Compound; Symmetry; Case; Method; Remark; Net magnetic moment [μB/atom]
alpha-UB2C; -; -; DFT-r2SCAN; -; 0.0
GdAgIn6; Fm-3m; -; DFT-r2SCAN; -; 0.0
CuC6N4H8; #43; -; DFT-r2SCAN; -; 0.0
Cs2ZrF6; #225; -; DFT-HSE06; -; 0.0
BeF2; #227; -; DFT-r2SCAN; -; 0.0
LiCaSb; #129; -; DFT-PBE; -; 0.0
NaNi3SnS2; #166; -; DFT-r2SCAN; the magnetic order is undecided; 0.0
In2TiBr6; Fm-3m; -; HSEsol; -; 0.0
BiPtOsO6; #149; -; DFT-r2SCAN; -; 0.0
CaPb2OsO6; #14; -; r²SCAN+rVV10; -; 0.2
Na3Tl2Bi3; #63; -; r²SCAN+rVV10; -; 0.0
RuRhAgCu; F-43m; on the lattice of RuRhAgAl; DFT-r2SCAN; -; 0.8
Be4B; #129; -; DFT-PBE; -; 0.0
Rb2KAlF6; #164; -; DFT-HSE06; -; 0.0
Y2FeBr2; #164; -; r²SCAN+rVV10; -; 0.1
RbPd2Se3; #164; -; optB86b-vdW; -; 0.0